crystal, symmetry, case, method, absolute Seebeck coefficient S(T = 600 K) at doping level N = 1e+18 cm⁻³ [μV K⁻¹], absolute Seebeck coefficient S(T = 600 K) at doping level N = 1e+19 cm⁻³ [μV K⁻¹], absolute Seebeck coefficient S(T = 600 K) at doping level N = 1e+20 cm⁻³ [μV K⁻¹]
SnSi2O6, "C2/c, No. 15", free carriers (electrons), r2SCAN with spin–orbit coupling, -494, -299, -125